r²SCAN gives Ba3B6O11(OH)2 (Pc, #7) (remark: signs depend on the cell's orientation) a piezoelectric stress coefficient (e31) of 0.14 C/m², a piezoelectric stress coefficient (e32) of 0.16 C/m², a piezoelectric stress coefficient (e33) of 0.07 C/m² and a piezoelectric stress coefficient (e35) of -0.01 C/m². r²SCAN predicts that Sm3GaO6 (Cmc21, #36) (remark: signs depend on the cell's orientation) has a piezoelectric stress coefficient (e15) of 0.31 C/m², a piezoelectric stress coefficient (e24) of 0.14 C/m², a piezoelectric stress coefficient (e31) of -0.05 C/m², a piezoelectric stress coefficient (e32) of -0.21 C/m² and a piezoelectric stress coefficient (e33) of 0.13 C/m². r²SCAN gives CaZnOS (Cmc21, #36) (remark: signs depend on the cell's orientation) a piezoelectric stress coefficient (e15) of -0.24 C/m², a piezoelectric stress coefficient (e24) of -0.31 C/m², a piezoelectric stress coefficient (e31) of -0.17 C/m², a piezoelectric stress coefficient (e32) of -0.30 C/m² and a piezoelectric stress coefficient (e33) of 0.31 C/m². r²SCAN+rVV10 and r²SCAN gives BaSrMgAs2 (Cmc21, #36) (remark: signs depend on the cell's orientation) a piezoelectric stress coefficient (e15) of 0.06 C/m², a piezoelectric stress coefficient (e24) of 0.29 C/m², a piezoelectric stress coefficient (e31) of -0.03 C/m², a piezoelectric stress coefficient (e32) of 0.46 C/m² and a piezoelectric stress coefficient (e33) of -0.61 C/m². r²SCAN predicts that Cu2CdSiSeS3 (Cm, #8) (remark: signs depend on the cell's orientation) has a piezoelectric stress coefficient (e31) of 0.19 C/m², a piezoelectric stress coefficient (e32) of -0.13 C/m², a piezoelectric stress coefficient (e33) of 0.08 C/m² and a piezoelectric stress coefficient (e35) of -0.01 C/m². r²SCAN+U and HSE06 gives Sr3CaNi2W2O12 (P1, #1) (remark: signs depend on the cell's orientation) a piezoelectric stress coefficient (e31) of 0.10 C/m², a piezoelectric stress coefficient (e32) of -0.14 C/m², a piezoelectric stress coefficient (e33) of 0.04 C/m², a piezoelectric stress coefficient (e34) of -0.11 C/m², a piezoelectric stress coefficient (e35) of -0.05 C/m² and a piezoelectric stress coefficient (e36) of 0.00 C/m². r²SCAN and HSE06 gives SrTiIrO6 (P312, #149) (remark: signs depend on the cell's orientation) a piezoelectric stress coefficient (e14) of -0.13 C/m² and a piezoelectric stress coefficient (e22) of 0.55 C/m². r²SCAN+U and HSE06 gives FeV3O8 (Cm, #8) (remark: signs depend on the cell's orientation) a piezoelectric stress coefficient (e31) of -0.75 C/m², a piezoelectric stress coefficient (e32) of -0.53 C/m², a piezoelectric stress coefficient (e33) of -1.35 C/m² and a piezoelectric stress coefficient (e35) of 0.04 C/m². r²SCAN gives AgBiMo2O8 (I-4) (remark: signs depend on the cell's orientation) a piezoelectric stress coefficient (e14) of -0.44 C/m², a piezoelectric stress coefficient (e15) of -0.06 C/m², a piezoelectric stress coefficient (e31) of 1.78 C/m² and a piezoelectric stress coefficient (e36) of 0.10 C/m². r²SCAN gives In7GeIrO8 (F-43m, #216) (remark: signs depend on the cell's orientation) a piezoelectric stress coefficient (e14) of -0.47 C/m². r²SCAN predicts that AgMgPO4 (I-4, #82) (remark: signs depend on the cell's orientation) has a piezoelectric stress coefficient (e14) of -0.17 C/m², a piezoelectric stress coefficient (e15) of 0.01 C/m², a piezoelectric stress coefficient (e31) of 0.13 C/m² and a piezoelectric stress coefficient (e36) of -0.27 C/m². r²SCAN gives BaGeB2S6 (P1, #1) (remark: signs depend on the cell's orientation) a piezoelectric stress coefficient (e11) of -0.03 C/m², a piezoelectric stress coefficient (e12) of 0.16 C/m², a piezoelectric stress coefficient (e13) of -0.08 C/m², a piezoelectric stress coefficient (e14) of -0.05 C/m², a piezoelectric stress coefficient (e15) of -0.02 C/m² and a piezoelectric stress coefficient (e16) of -0.25 C/m².